[LDA] ScAlPAs (Cm): hole effective mass (harmonic mean over directions) = 1.242 m_0
[GGA-PBEsol] InGa₄N₅ (Imm2, no. 44) (remark: doubtful): hole effective mass (harmonic mean over directions) = 0.323 m_0
[GFN1-xTB (tight binding)] pyrite-type SiN₂, +1.2% isotropic strain within the (001) plane (remark: doubtful): hole effective mass (harmonic mean over directions) = 1.205 m_0
[GFN1-xTB (tight binding)] molybdenum(IV) selenide (P-6m2, no. 187), pressure: 2 GPa (remark: doubtful: it relaxed to a cell whose proportions differ from the given one's by over 8%): hole effective mass (harmonic mean over directions) = 1.460 m_0; vs expt.: MoSe2 (phase not stated): hole mass = 0.75 m_e (monolayer, spin-resolved, heavier of two spin-split valence bands)
[rSCAN] Se₅S₃ (P1, no. 1): hole effective mass (harmonic mean over directions) = 0.833 m_0
[r2SCAN+D4] Cu₂InAlO₄ (P2/m, no. 10), -0.5% isotropic strain within the (100) plane: hole effective mass (harmonic mean over directions) = 1.173 m_0
[N12] C7H10NO5P (P-1), at 2 GPa: hole effective mass (harmonic mean over directions) = 1.981 m_0
[LDA] KLiTeBr₄Cl₂ (C2, no. 5) (remark: doubtful): hole effective mass (harmonic mean over directions) = 5.520 m_0
[SCAN+rVV10] Ca₂TiPtO₆ (I4/m, no. 87) (remark: doubtful): hole effective mass (harmonic mean over directions) = 1.893 m_0
[vdW-DF-cx] sodium trichloride (R-3m, no. 166), +1% axial strain along [1-100] at fixed cross-section (remark: doubtful): hole effective mass (harmonic mean over directions) = 2.542 m_0
[optPBE-vdW] Mg₂ScAl₃O₈ (Cm, no. 8) (remark: doubtful): hole effective mass (harmonic mean over directions) = 1.724 m_0
[mTASK] C5FeO5 (C2/c), at 8 GPa (remark: doubtful): hole effective mass (harmonic mean over directions) = 5.549 m_0
[r²SCAN] CZSiS (Pc, no. 7), -3% isotropic strain within the (001) plane: hole effective mass (harmonic mean over directions) = 0.955 m_0, E_strained − E_unstrained = 16.55 meV per atom, mean biaxial stress (tension positive) = -4.820 GPa
[GGA-PBEsol] Al2B2P3Sb (R3m): hole effective mass (harmonic mean over directions) = 0.306 m_0, Voigt–Reuss–Hill shear modulus = 60.26 GPa, Hill-averaged Young's modulus = 150.3 GPa, c11 = 181.1 GPa, c12 = 50.94 GPa
[vdW-DF3-opt1] C12H6Te6 (C2/c): hole effective mass (harmonic mean over directions) = 0.909 m_0
[SCAN] half-Heusler TiNiGe (F-43m, no. 216), +1.6% [111] uniaxial strain: hole effective mass (harmonic mean over directions) = 0.801 m_0, E_strained − E_unstrained = 2.836 meV per atom, applied uniaxial stress (σ > 0 for tension) = 4.104 GPa
[GGA-PBEsol] Rb2CaH4 (I4/mmm): hole effective mass (harmonic mean over directions) = 1.365 m_0
[r²SCAN] Ba2CdBi2 (Cmc21): hole effective mass (harmonic mean over directions) = 0.161 m_0, Voigt–Reuss–Hill shear modulus = 15.69 GPa, Hill-averaged Young's modulus = 39.76 GPa, polycrystalline Poisson's ratio ν (Hill average) = 0.267, polycrystalline longitudinal sound velocity = 2.729 km/s
[r2SCAN+D3(BJ)] ZrSn₂S₂Se₄ (P3m1, no. 156): hole effective mass (harmonic mean over directions) = 0.617 m_0
[r²SCAN] Na₂HfSO₆ (R-3, no. 148) (remark: doubtful): hole effective mass (harmonic mean over directions) = 2.172 m_0
[GGA-PBEsol] Ca₂MoO₅ (C2, no. 5) (remark: doubtful): hole effective mass (harmonic mean over directions) = 2.358 m_0
[SCAN] GaAl₅As₅Sb (P3m1, no. 156): hole effective mass (harmonic mean over directions) = 0.269 m_0
[GGA-PBEsol] SnGeSi₈ (Cm, no. 8) (remark: doubtful: the gap is so narrow that the bands may be inverted): hole effective mass (harmonic mean over directions) = 0.197 m_0
[r2SCAN+D3(BJ)] HfPt₃S₈ (P-3m1, no. 164): hole effective mass (harmonic mean over directions) = 1.568 m_0
[LAK] CdHg₂SSe₂ (Imm2, no. 44) (remark: doubtful: the gap is so narrow that the bands may be inverted): hole effective mass (harmonic mean over directions) = 0.075 m_0
[rev-vdW-DF2] BeCdGe₂As₄ (I-4, no. 82): hole effective mass (harmonic mean over directions) = 0.076 m_0
[GGA-PBEsol] Rb₂SiH₆ (Fm-3m, no. 225): hole effective mass (harmonic mean over directions) = 1.250 m_0, Voigt–Reuss–Hill shear modulus = 10.81 GPa, Hill-averaged Young's modulus = 27.28 GPa, c11 = 32.67 GPa, c12 = 12.28 GPa, c44 = 11.24 GPa
[r2SCAN+SOC] LiCuHgSnS₄ (I-4, no. 82): hole effective mass (harmonic mean over directions) = 0.488 m_0
[r²SCAN] BeCaSnSiP₄ (I-4, no. 82) (remark: doubtful): hole effective mass (harmonic mean over directions) = 0.587 m_0
[WC] NaLuAs₂O₆ (R3, no. 146): hole effective mass (harmonic mean over directions) = 1.647 m_0
[N12] Mg2Zn5Hg3S6Se4 (C2): hole effective mass (harmonic mean over directions) = 0.338 m_0
[r²SCAN] CsNaH2I4 (I422): hole effective mass (harmonic mean over directions) = 0.865 m_0